DFT results

Formula; Space group; Case; Functional; Remark; net spin moment at charge +1 [μ_B]
monoclinic HfO2; P21/c; Si on Hf's site next to Y on Hf's site; HSE06; the host may rearrange around Si_Hf–Y_Hf(+1); 2